Calculated properties

Formula, Space group, Method, Remark, Result
ScHfAg2Sn2, P3m1, r²SCAN, -, E_hull 78 meV atom⁻¹; cohesive energy 4.08 eV atom⁻¹; DOS at the Fermi level 0.38 per eV per atom; Sommerfeld constant without mass enhancement 5.34 mJ/(mol K²); crystal density 8.96 g/cm^3; ΔHf (incl. SOC) -0.302 eV atom⁻¹
EuIBr, Pnma, r²SCAN+rVV10, -, S_vib(50 K) 30.3 J/(mol K); S_vib(100 K) 69.9 J/(mol K); S_vib(200 K) 118.2 J/(mol K); S_vib(298 K) 147.3 J/(mol K); S_vib(600 K) 199.2 J/(mol K); S_vib(1000 K) 237.3 J/(mol K)
AuGe3Te4, Imm2, r²SCAN+rVV10, -, E_hull 59 meV atom⁻¹; cohesive energy 3.26 eV atom⁻¹; DOS at the Fermi level 0.30 per eV per atom; Sommerfeld constant without mass enhancement 5.68 mJ/(mol K²); crystal density 7.63 g/cm^3; ΔHf (incl. SOC) -0.003 eV atom⁻¹
NbW2CN2, Amm2, PBEsol+DMFT, -, Sommerfeld coefficient γ 5.778 mJ/(mol K²)
Ti6O, P-31m, PBEsol+DMFT, -, Sommerfeld coefficient γ 13.006 mJ/(mol K²)
BaSrMgS3, Pnma, r²SCAN+rVV10, -, S_vib(50 K) 20.4 J/(mol K); S_vib(100 K) 65.4 J/(mol K); S_vib(200 K) 141.6 J/(mol K); S_vib(298 K) 195.0 J/(mol K); S_vib(600 K) 295.2 J/(mol K); S_vib(1000 K) 370.8 J/(mol K)
ordered In0.5Ga0.5N, P-4m2, r²SCAN, -, coefficient of linear expansion at 300 K averaged over the three principal axes 3.882 ×10⁻⁶ K⁻¹; Grüneisen coefficient at a temperature of 300 K 0.830; constant-pressure heat capacity (Cp) at 300 K 37.32 J/(mol K); entropy at 298.15 K 38.54 J/(mol K)
Nb6IrAu, Pm-3, PBEsol+DMFT, -, Sommerfeld coefficient γ 21.488 mJ/(mol K²)
Sr2CeTi2O7, I4/mmm, r²SCAN+U, -, E_hull 27 meV atom⁻¹; DOS at the Fermi level 0.21 per eV per atom; Sommerfeld constant without mass enhancement 5.9 mJ/(mol K²); crystal density 5.55 g/cm^3
Ir3Co4, Imm2, PBEsol+DMFT, not the ground state, Sommerfeld coefficient γ 60.564 mJ/(mol K²)
Ni9InAl2, P4/mmm, r²SCAN, -, E_hull 30 meV atom⁻¹; cohesive energy 4.58 eV atom⁻¹; DOS at the Fermi level 0.57 per eV per atom; Sommerfeld constant without mass enhancement 16.1 mJ/(mol K²); crystal density 8.37 g/cm^3
Ca8Ir2Au, Cm, r²SCAN, -, E_hull 56 meV atom⁻¹; cohesive energy 3.48 eV atom⁻¹; DOS at the Fermi level 0.43 per eV per atom; Sommerfeld constant without mass enhancement 11.2 mJ/(mol K²); crystal density 4.62 g/cm^3; ΔHf (incl. SOC) -0.343 eV atom⁻¹